Computed values

| formula | space group | system | functional | Seebeck coefficient α with DOS-proportional scattering at an n-type doping level of 10²¹ cm⁻³ and 600 K [uV/K] | thermopower at 600 K for hole doping of 10²¹ cm⁻³ in the DOS scattering model [uV/K] |
|---|---|---|---|---|---|
| orthorhombic K2CuAs | Cmcm, #63 | - | scattering in proportion to the density of states in r²SCAN with spin-orbit coupling | 8 | 124 |
| orthorhombic Rb2Pd3S4 | Fmmm, #69 | temperature: 600, bands: hse06, doping: 21 | Boltzmann transport with scattering in proportion to the density of states (r²SCAN's bands fitted to HSE06's, with spin-orbit coupling) | -94 | 111 |
| delafossite-type CuNbN2 | - | temperature: 600, bands: hse06, doping: 21 | Boltzmann transport with scattering in proportion to the density of states (r²SCAN's bands fitted to HSE06's, with spin-orbit coupling) | -37 | -40 |
| cubic Tl3NbSe4 | I-43m, #217 | temperature: 600, doping: 21 | scattering in proportion to the density of states in r²SCAN | -173 | 81 |
| cubic Ba2ZnCl6 | Fm-3m, #225 | temperature: 600, doping: 21 | scattering in proportion to the density of states in r²SCAN | -25 | 183 |